Computed values

## rhombohedral Nd2Fe15Co2 [R-3m, No. 166]
r²SCAN results
mass density: 7.74 g/cc
ΔE vs. competing phases: 111 meV per atom
N(E_F): 0.64 per eV per atom

## tetragonal Mn2AlGaN [P4/mmm, No. 123], in the Mn2RuGaN lattice
PBEsol+DMFT results
largest long-lived d-shell local moment in the paramagnetic state: 1.733 Bohr magnetons
max. d-shell μ_inst: 2.519 Bohr magnetons
quasiparticle mass enhancement factor m*/m_b: 3.703

## cubic TiMnFeAl [F-43m, No. 216]
r²SCAN results
remark: metallic, and in good metals electrons carry most of the heat
bulk-to-shear modulus ratio: 1.63
longitudinal sound velocity: 6.02 km/s
S-wave velocity V_S: 3.49 km/s
Debye-averaged speed of sound: 3.88 km/s
θ_Debye: 482 K
minimum lattice contribution to the thermal conductivity: 1.3 W/m·K

## trigonal BaGaGeH [P3m1, No. 156]
r²SCAN results
phonon contribution to the Helmholtz free energy (T = 50 K): 64 meV per atom
phonon contribution to the Helmholtz free energy (T = 100 K): 60 meV per atom
phonon contribution to the Helmholtz free energy (T = 200 K): 41 meV per atom
phonon contribution to the Helmholtz free energy (T = 298 K): 14 meV per atom
phonon contribution to the Helmholtz free energy (T = 600 K): -105 meV per atom
phonon contribution to the Helmholtz free energy (T = 1000 K): -318 meV per atom

## monoclinic Na2AuCuSe2 [C2/m, No. 12]
PET-OMAD-S+D3(BJ) (machine-learned potential) results
lowest optical-branch frequency at the BZ center (negative for an imaginary mode): -26.51 cm^-1

## Y2ScN3 [P-3m1], electrons
HSE06+SOC results
Seebeck coefficient S at T = 600 K and doping concentration 1e+18 cm⁻³: -536 μV K⁻¹
Seebeck coefficient S at T = 600 K and doping concentration 1e+19 cm⁻³: -340 μV K⁻¹
Seebeck coefficient S at T = 600 K and doping concentration 1e+20 cm⁻³: -158 μV K⁻¹
Seebeck coefficient S at T = 600 K and doping concentration 1e+21 cm⁻³: -45 μV K⁻¹

## non-crystalline Cu66Si34 (at.%)
r²SCAN results
remark: a learned potential made the glass; some cells are partly ordered; not converged
Seebeck coefficient at 300 K: 0.3 μV K⁻¹

## trigonal TiNb2Si2C5 [P3m1, No. 156]
LDA results
density of states within about 0.2 eV of the Fermi energy: 0.368 states/eV per atom

## 4H-silicon carbide, migration of the N_Si–Vac_Si pair, q=-2, unpaired electrons: 1
CCSD(T) embedded in RPA+ results
remark: The program warned of gap_may_close and lost_moment; The region's orbitals weren't clearly set apart from the rest in both structures, so the two regions may not be alike; this method missed its lab check
energy barrier for diffusion within the (0 0 1) plane: 6.27 eV

## cubic Li2AgPb [F-43m, No. 216]
r²SCAN results
energy below which phonons contribute half of the electrical resistivity at 77 K: 5.5 meV

## rhombohedral Zn2HfSnO6 [R3, No. 146], superlattice, 1/1 stacking
mBJ results
hole conductivity effective mass (directional harmonic mean): 3.528 m0

## orthorhombic Ta2Pt3Se8 [Pbam, No. 55], Pt vacancy defect, Wyckoff position 2a (0, 0, 0)
r²SCAN with HSE06 band edges results
remark: further charges may be stable
N_unpaired (q = +2): 0.00
N_unpaired (q = 0): 2
N_unpaired (q = -1): 1
N_unpaired (q = -2): 0.00